DFT results

CuGaTeSe (Cc), Mg on Cu's site | r²SCAN+rVV10 with HSE06 band edges | transition level above valence band (+1/0) 1.35 eV | transition level below conduction band (+1/0) 0.01 eV
ordered Hg₀.₂₅Cd₀.₇₅Te (I-42m, No. 121), n-type conduction | HSE06 + spin-orbit coupling | Seebeck coefficient at 300 K (doping 1e+18 per cm³) -174 μV/K | Seebeck coefficient at 300 K (doping 1e+19 per cm³) -55 μV/K